| compound | symmetry | functional | result |
|---|---|---|---|
| SrTiGeO<sub>5</sub> | P2<sub>1</sub>/c | DFT (r2SCAN) | cell volume (32 atoms) 409.3 Å³ |
| Sr2CaZr3N6 | C2/m | DFT (PBEsol) | conventional cell volume 332.6 Å³; number of atoms in the cell 24 |
| rock-salt BaSe | Fm-3m | PET-OMat-S (machine-learned potential) | unit cell volume 299.1 Å³; number of formula units Z 4; volume per atom 37.38 Å³ |
| Mn<sub>3</sub>N | Cmmm | DFT (r2SCAN) | conventional cell volume 195.4 Å³; number of atoms in the cell 16; volume per atom 12.21 Å³ |
| Gd2MgNiO6 | P21/c | DFT (r2SCAN) | cell volume V 217.6 Å³; number of atoms in the cell 20; volume per atom 10.88 Å³ |
| Li<sub>3</sub>SnGe<sub>2</sub> | Cmcm | r2SCAN+rVV10 | volume of the unit cell 444.7 Å³; number of formula units Z 4; volume per atom 18.53 Å³ |
| MgZnSSe | P3m1 | MACE-MPA-0 (machine-learned potential) | unit-cell volume 94.15 Å³; number of atoms in the cell 4 |
| A15 Mo<sub>3</sub>Al | Pm-3n | DFT (r2SCAN) | unit cell volume 121.2 Å³; number of atoms in the cell 8 |
| LaAg<sub>5</sub> | F-43m | DFT (PBEsol) | unit cell volume (Z = 4) 472.6 Å³ |
| Mg<sub>2</sub>RhH<sub>6</sub> | Fm-3m | DFT (r2SCAN) | unit cell volume 284.0 Å³; number of atoms in the cell 36 |
| Ni<sub>3</sub>AuSe | Pm-3m | PET-MAD-S 1.6 (machine-learned potential) | unit cell volume (5 atoms) 79.13 Å³ |
| CaHf<sub>3</sub>O | Cmcm | DFT (r2SCAN) | volume of the conventional unit cell (Z = 4) 395.0 Å³ |
| TiNbCP | P4/mmm | DFT (PBE) | unit cell volume 53.51 Å³; number of formula units Z 1 |
| anatase-type ZrO2 | I41/amd | optB88-vdW | unit cell volume 175.2 Å³; number of formula units Z 4 |
| BaZnF<sub>4</sub> | R-3m | PET-OMat-S (machine-learned potential) | conventional cell volume (hexagonal axes, Z = 3) 283.5 Å³; volume per atom 15.75 Å³ |
| alpha-GaN | - | RPBE | volume of the unit cell 48.10 Å³; number of formula units Z 2 |